{"formula": "SrGeRuO6", "sg": "P-31c, trigonal", "xc": "r²SCAN and HSE06", "static dielectric constant κ": 15.3}